First-principles data

r²SCAN gives Mn4AlSnGe (manganese aluminum tin germanide) in Cm, no. 8 a net magnetic moment of 0.00 μB/formula unit.